Calculated properties

When Ru2YO6 (P-31m) (double counting: following, kelvin: 600) is calculated with PBEsol+DMFT at 600 K, paramagnetic, the paramagnetic DMFT band gap is 0.0 eV, the DFT+DMFT mass enhancement factor is 4.0, the Sommerfeld coefficient γ per formula unit from DMFT is 139.7 mJ/(mol K²), the maximum persistent local magnetic moment along one axis in the paramagnetic state (DMFT) is 1.9 μ_B and the largest DMFT instantaneous local moment m_inst along the spin quantisation axis is 2.30 μ_B.
We ran r2SCAN+U on Fe9Si3O16 (R3m) (remark: the magnetic order is undecided) and found that its maximum magnetic moment on an individual atom is 3.92 μ_B, its magnetization is 0.81 T and its energy gain of the FM state over the most stable alternative spin configuration is -72 meV per magnetic atom.
We ran rev-vdW-DF2 on a freestanding sheet of TiOBr (Pmmn) (2L) (remark: doubtful) and found that its energy of cleavage is 0.22 J m⁻².
We ran DFT-PBEsol on Ag4Mg4SbAs3 (P-43m) (remark: doubtful: the cell and its end members may not have kept one structure) and found that its ΔE_mix vs. F-43m MgAgSb and F-43m MgAgAs is 9.420 meV atom⁻¹.